- C24H34CoN2O10 (space group No. 2): r2SCAN+rVV10 shifted to the HSE06 gap refractive index at long wavelengths 1.61, electronic permittivity 2.59, refractive index at 589 nm 1.63, birefringence at long wavelengths 0.153, birefringence at 589 nm 0.161, Abbe number 55
- cesium copper zirconium selenide CsCuZrSe3 (space group No. 63): r2SCAN+rVV10 shifted to the HSE06 gap refractive index at long wavelengths 2.86, electronic permittivity 8.16, refractive index at 589 nm 3.36, birefringence at long wavelengths 0.558, birefringence at 589 nm 0.986, onset of direct absorption at 1 per μm 1.04 eV
- strontium protactinium scandium antimonide Sr2PaScSb4 (space group No. 10): r2SCAN shifted to the HSE06 gap + spin-orbit coupling refractive index at long wavelengths 4.05, electronic permittivity 16.4, refractive index at 589 nm 3.26, birefringence at long wavelengths 0.504, birefringence at 589 nm 0.351, onset of direct absorption at 1 per μm 0.67 eV
- Na6Ge2Se7 (space group No. 15): r2SCAN+rVV10 shifted to the HSE06 gap refractive index at long wavelengths 2.21, electronic permittivity 4.89, refractive index at 589 nm 2.36, birefringence at long wavelengths 0.052, birefringence at 589 nm 0.077, onset of direct absorption at 1 per μm 2.81 eV
- MgMn5Cr(PO4)6 (space group No. 1): r2SCAN+U shifted to the HSE06 gap refractive index at long wavelengths 1.79, electronic permittivity 3.19, refractive index at 589 nm 1.88, birefringence at long wavelengths 0.115, birefringence at 589 nm 0.151, onset of direct absorption at 1 per μm 2.53 eV
- K2GeSe3 (space group No. 12): r2SCAN+rVV10 shifted to the HSE06 gap refractive index at long wavelengths 2.12, electronic permittivity 4.50, refractive index at 589 nm 2.25, birefringence at long wavelengths 0.107, birefringence at 589 nm 0.105, onset of direct absorption at 1 per μm 2.70 eV
- LaScO2S (space group No. 99): r2SCAN shifted to the HSE06 gap refractive index at long wavelengths 2.12, electronic permittivity 4.48, refractive index at 589 nm 2.18, birefringence at long wavelengths 0.004, birefringence at 589 nm 0.010, Abbe number 26
- CsNbO(SO4)2 (space group Pnma): r2SCAN shifted to the HSE06 gap refractive index at long wavelengths 1.69, electronic permittivity 2.84, refractive index at 589 nm 1.71, birefringence at long wavelengths 0.040, birefringence at 589 nm 0.039, Abbe number 40